compound, symmetry, case, theory, remark, result
orthorhombic Na2GeSiS4, Pmn21, -, r2SCAN, -, electric field gradient V_zz at Na 0.48 ×10²¹ V/m²; quadrupole asymmetry parameter for sodium 0.76; size of the Na NMR quadrupolar coupling C_Q 1.21 MHz; highest Na NQR frequency 0.662 MHz; electric field gradient V_zz at Ge -14.5 ×10²¹ V/m²; quadrupole asymmetry parameter for germanium 0.90
orthorhombic Ca3Pt4Ge4, Immm, -, r2SCAN, -, shortest Ge–Ge distance 2.42 angstrom; distance between the nearest platinum and germanium atoms 2.42 angstrom; distance between the nearest calcium and germanium atoms 3.18 angstrom; distance between the nearest calcium and platinum atoms 3.22 angstrom
SmCoSi2, Cmcm, "(010) surface, ending in Si over Sm", r2SCAN, -, work function φ 4.57 eV
rhombohedral MgGe(BO3)2, R-3, temp. 300 K, r2SCAN, -, lattice thermal conductivity κ_L 19 W/m·K; lattice contribution to thermal conductivity in the isotopically pure limit 20 W/m·K; κ_lat (grain size 100 nm) 12 W/m·K; lattice contribution to the thermal diffusivity 6.8 mm²/s; volumetric specific heat at constant volume 2.82 MJ/(m³ K); C_v-weighted anharmonic phonon linewidth as % of frequency 0.74
cubic Ba2SmNbO6 (barium samarium niobate), Fm-3m, -, HSE06, 4f levels left out, computed min. direct gap 4.47 eV
a-Y13.9Hf11.1Zr10.7O64.3, -, -, r²SCAN+rVV10, a learned potential made the glass, specific heat capacity in the harmonic approximation at 500 K 0.433 J/(g K); specific heat capacity in the harmonic approximation at 600 K 0.446 J/(g K)
tetragonal BaAuZnSn2, I-4m2, -, r2SCAN, -, size of the Zn NMR quadrupolar coupling C_Q 8.33 MHz; highest Zn NQR frequency 2.50 MHz; electric field gradient V_zz at Sn 8.30 ×10²¹ V/m²; quadrupole asymmetry parameter for tin 0.34
Sr4PdPt2, Cm, -, r2SCAN, -, average Sr Bader charge 1.24 e; average Pd Bader charge -1.52 e; average Pt Bader charge -1.72 e
Cd4TeSe3, I-42m, (103) surface, r2SCAN, -, surface energy γ 0.47 J/m²
monoclinic Zn2Si2SbP3, C2, -, HSE06 with spin-orbit coupling, -, computed band gap 1.51 eV
tetragonal KAuSe2, P4/mbm, -2% (100) biaxial strain, PBEsol, doubtful, mean high-frequency relative permittivity 8.127; static refractive index n(0) averaged over directions 2.851
triclinic CaZnSi3O8, P-1, -, r2SCAN, -, static dielectric constant κ 6.2
orthorhombic La3WC3, Cmcm, -, r2SCAN, -, N(E_F) including spin-orbit coupling 0.26 per eV per atom; SOC-corrected cohesive energy 6.26 eV per atom
pyrite-type nickel diarsenide, Pa-3, -, r2SCAN, -, colour parameter L* 82; CIELAB a* -1; b* coordinate in CIELAB colour space 0.00; CIELAB chroma C* 1
monoclinic Na3Sc2PuTe6, C2/m, -, r²SCAN+rVV10, -, electric field gradient V_zz at Sc -0.23 ×10²¹ V/m²; quadrupole asymmetry parameter for scandium 0.45; size of the Sc NMR quadrupolar coupling C_Q 1.25 MHz; highest Sc NQR frequency 0.262 MHz
Ca3SiS, Imma, -, r2SCAN, -, electron band mass 0.69 mₑ